L12 Pd₃Sn [Pm3̄m] by r²SCAN+rVV10 -> B_0 177 GPa